Computed values

1. Cs₂MgTe₂O₆ (C2, no. 5): r²SCAN r2SCAN high-frequency relative permittivity 2.67
2. Ag2ZrBr6 (R-3): r²SCAN r2SCAN high-frequency relative permittivity 4.49
3. ThK₂Cl₆ (I4/m, no. 87): r²SCAN r2SCAN high-frequency relative permittivity 2.67
4. IrPS (P213): r²SCAN r2SCAN high-frequency relative permittivity 12.96
5. ScSr₂O₃Cl (P4/nmm, no. 129): r²SCAN r2SCAN high-frequency relative permittivity 3.57
6. BaNaAs (P4/nmm, no. 129): r²SCAN r2SCAN high-frequency relative permittivity 8.07
7. HgICl (I2₁2₁2₁, no. 24): r²SCAN r2SCAN high-frequency relative permittivity 4.44
8. ordered K₁.₅Na₀.₅CrO₄ (P3̄m1, no. 164): r²SCAN r2SCAN high-frequency relative permittivity 2.71
9. Ta₂AgLaO₇ (I4̄m2, no. 119): r²SCAN r2SCAN high-frequency relative permittivity 4.35
10. CsBr₃ (cesium tribromide) (R3̄m, no. 166): r²SCAN r2SCAN high-frequency relative permittivity 3.52
11. CuLaS₂ (P2₁/c, no. 14): r²SCAN r2SCAN high-frequency relative permittivity 8.24
12. ordered Cs₀.₇₅Rb₀.₂₅O (Pmm2, no. 25): r²SCAN r2SCAN high-frequency relative permittivity 2.92
13. SnLi₂Br₆ (R3̄, no. 148): r²SCAN r2SCAN high-frequency relative permittivity 3.69
14. InTlF₄ (Cmcm, no. 63): r²SCAN r2SCAN high-frequency relative permittivity 2.53
15. ZnNaP (P4/nmm, no. 129): r²SCAN r2SCAN high-frequency relative permittivity 7.93
16. RbCO2Cl (C2/m): r²SCAN r2SCAN high-frequency relative permittivity 1.92